Simulation summary

- ordered Rb0.5Na0.5GaCl4 (R-3, #148): r²SCAN+rVV10 shifted to the HSE06 gap RI at 589 nm (polarization ⊥ c) 1.70, n_c(589 nm) 1.69